{"formula": "Mn6InGaC2", "sg": "Fm-3m", "xc": "DFT (LDA)", "D(E) averaged from about 0.2 eV below to about 0.2 eV above EF [states/eV per atom]": 1.163, "spin polarization near EF [%]": -51.75, "maximum local spin moment [μ_B]": 2.193}
{"formula": "MoP4", "sg": "C2/c", "xc": "r2SCAN+SOC", "remark": "The undoped crystal's own electrons and holes change the coefficient by 10 μV/K or more up to 10²⁰ per cm³ at 300 K, up to 10²⁰ at 600 K and up to 10²⁰ at 900 K, and the second set's often at heavier doping and lower temperature too. Those values, of which some even have their sign reversed, hang on the overlap, and on giving electrons and holes the same relaxation time. r2SCAN can close a real gap. HSE06 gives these bands a gap of 0.03 eV", "intrinsic carrier density at 300 K [cm⁻³]": 1.2e+20, "intrinsic carrier density at 600 K [cm⁻³]": 1.7e+20, "intrinsic carrier density at 900 K [cm⁻³]": 2.4e+20}
{"formula": "BaSr2IrO5", "sg": "Immm", "xc": "DFT (r2SCAN)", "distance to the convex hull [meV atom⁻¹]": 6, "cohesion energy [eV per atom]": 5.37, "density [g/cm^3]": 7.10, "formation energy with SOC [eV per atom]": -2.387}
{"formula": "InGa2TiP4", "sg": "P-42m", "case": "in the unit cell of InGa2AlP4", "xc": "DFT-PBEsol", "D(E) averaged from about 0.2 eV below to about 0.2 eV above EF [states/eV per atom]": 0.434, "spin polarization near EF [%]": 55.38, "maximum local spin moment [μ_B]": 0.519}
{"formula": "MgCdZn2O4", "sg": "R3m", "case": "+3% (11-20) biaxial strain", "xc": "DFT (r2SCAN)", "a [Å]": 3.343, "c-axis length [Å]": 33.97, "density [g/cm^3]": 5.174, "⟨dNN⟩ [Å]": 2.013, "shortest bond length from O to its first coordination sphere [Å]": 1.968, "d_max from O to its first coordination shell [Å]": 2.248}
{"formula": "half-Heusler MgNiSb", "xc": "r2SCAN+DMFT at 600 K with a fixed double counting", "percentage of magnetic-ion-derived states at the poorer edge of the DMFT gap Eg, reported as 0 if Eg is zero or set by a wide band [%]": 0.00}
{"formula": "NiCu", "sg": "Pmmn", "xc": "DFT (r2SCAN)", "reflectivity at 450 nm [%]": 60, "reflectivity at 550 nm [%]": 63, "reflectivity at 633 nm [%]": 65, "reflectivity at 650 nm [%]": 66}
{"formula": "CsKTl2Te2", "sg": "P-3m1", "xc": "r2SCAN+rVV10 shifted to the HSE06 gap", "ordinary-ray index of refraction at a wavelength of 589 nm": 3.47, "c-axis refractive index at 589 nm": 3.22}
{"formula": "K3Tl2GaBr6", "sg": "C2/m", "xc": "r2SCAN+rVV10", "hole effective mass along b [m_0]": 5.0, "hole mass mh at 2 degrees from [10−1] [m_0]": 5.0, "effective mass of holes at 24° to the ab-plane normal [m_0]": 11}
{"formula": "KBa2CrNbReO9", "sg": "P6_3mc", "xc": "DFT (r2SCAN)", "remark": "the magnetic order is undecided", "largest atom-resolved magnetic moment [μ_B]": 2.25, "volume magnetization μ0M [T]": 0.06, "magnitude of the spin polarization at the Fermi level [%]": 100}
{"formula": "Sc4ON", "sg": "Imma", "xc": "hybrid DFT (HSE06)", "theoretical band gap Eg [eV]": 0.00}
{"formula": "YPt2GaGe", "sg": "P4/nmm", "xc": "DFT (r2SCAN)", "width of the hyperbolic region [eV]": 0.00, "interband ε2 averaged over 800–2500 nm": 35}
{"formula": "KMgAs", "sg": "P4/nmm", "xc": "r2SCAN+rVV10", "dE_g/dP [meV/GPa]": 144, "theoretical volume deformation potential of the band gap aV [eV]": -4.57, "theoretical volume deformation potential of the minimum direct band gap [eV]": -4.86, "bulk modulus under hydrostatic loading [GPa]": 31.7}
{"formula": "Ag2Au3", "sg": "I4/mmm", "xc": "PBEsol+SOC", "resistivity temperature coefficient α at 300 K [% per K]": 0.34, "electrical resistivity at 77 K [μΩ·cm]": 0.63, "8 nm wire resistivity at 300 K along the best of three axes [μΩ·cm]": 14, "current-weighted electron mean free path at 300 K [nm]": 35, "Drude momentum relaxation time at 300 K [fs]": 27, "carrier thermal conductivity at 300 K according to the Wiedemann–Franz law [W/(m K)]": 240}
{"formula": "CaSi(BO3)2", "sg": "R-3", "case": "vacant O site", "xc": "r2SCAN with HSE06 band edges", "no. of unpaired electrons for defect charge +2": 0.00, "no. of unpaired electrons for defect charge 0": 0.00, "no. of unpaired electrons for defect charge -1": 1, "no. of unpaired electrons for defect charge -2": 0.00}
{"formula": "F-43m AlP(110) on F-43m ZnS(110)", "xc": "r2SCAN+rVV10", "remark": "this method missed its lab check", "CBO (film − the substrate) [eV]": -0.23}
{"formula": "Cu on GaSb(110)", "xc": "DFT (r2SCAN)", "specific interfacial energy [J/m²]": 0.858}
{"formula": "Al2Ge2O7", "sg": "C2/c", "xc": "GW (G₀W₀@r2SCAN)", "theoretical smallest direct gap [eV]": 7.01, "Z(VBM)": 0.80, "renormalisation factor Z at the conduction-band minimum": 0.85, "theoretical Eg (with SOC) [eV]": 7.01, "theoretical spin-orbit-corrected direct band-gap energy [eV]": 7.01}
{"formula": "RbKCdO2", "sg": "I4mm", "case": "+3% (001) biaxial strain, out-of-plane dimension fixed", "xc": "mBEEF", "average electron effective mass [m_0]": 0.70}
{"formula": "CdPSe3/Bi2Te2Se heterobilayer", "xc": "r2SCAN+rVV10 with HSE06 band edges", "CBO (top layer − the bottom layer) [eV]": 1.10}
{"formula": "LiAlSe2", "sg": "Pna2_1", "case": "electrons in the conduction band", "xc": "HSE06+SOC", "maximum power factor per unit relaxation time (PF/τ) at 300 K [×10¹⁰ W/(m K² s)]": 18, "maximum power factor per unit relaxation time (PF/τ) at 600 K [×10¹⁰ W/(m K² s)]": 37}
{"formula": "Hf3MnRu2", "sg": "P4/mmm", "xc": "DFT (r2SCAN)", "DOS(EF) [per eV per atom]": 0.36}
{"formula": "BaAuO2", "sg": "P6_3/mmc", "case": "[0001]–[11-20] shear strain: +2.25%", "xc": "MACE-MPA-0 (machine-learned potential)", "E_strain [meV atom⁻¹]": 0.275, "stress in shear [GPa]": 0.162}
{"formula": "SrCu2O3", "sg": "Cmmm", "case": "(001) face", "xc": "r2SCAN+U", "surface ionisation energy [eV]": 2.37}